First-principles data

compound & space group & functional & density of states at the Fermi level [per eV per atom] \\
\hline
BaAuIn2 & Cmcm & r²SCAN & 0.46 \\
MnZr8Hf2Sb5 & I422 & r²SCAN & 0.68 \\
Au4PtIr3La8 & R-3m & r²SCAN & 0.54 \\
Y2TaB6 & P6/mmm & r²SCAN & 0.20 \\
CuPt-ordered In2SbAs & R3m & r2SCAN+rVV10 & 0.011 \\
Ga8Cu2Ni & C2/m & r²SCAN & 0.35 \\
BaK8Te6 & I-42m & r2SCAN+rVV10 & 0.30 \\
AlCu3Sc4 & P4/mmm & r²SCAN & 0.59 \\
Ca2Pd6Te & C2/m & r²SCAN & 0.53 \\
Pd2AgO4 & C2/m & r²SCAN & 0.44 \\
Mn2TaTe3 & P21/m & r2SCAN+rVV10 & 0.27 \\
GaIrSc & Pnma & r²SCAN & 0.50 \\
BiZnCa & C2/m & r2SCAN+rVV10 & 0.025 \\
CaRhIrGa2 & I-4m2 & r²SCAN & 0.23 \\
Cu12Pt3Ni & P4/mmm & r²SCAN & 0.44 \\
Zn5OsSc6 & Cmmm & r²SCAN & 0.65 \\
AlGaYLa & Amm2 & r²SCAN & 0.64 \\
ZnIrCa & Imma & r²SCAN & 0.62 \\
Ag2Mg2Y & P-3m1 & r²SCAN & 0.54 \\
InPd8Ge2 & C2/m & r²SCAN & 0.37 \\
CaLa2NiPt8 & R-3m & r²SCAN & 0.55 \\
Ga2Rh4FeY & P4/mmm & r²SCAN & 0.36 \\
Zr6OS & R-3 & r²SCAN & 0.45 \\
PtCoV & Cmcm & r²SCAN & 0.90 \\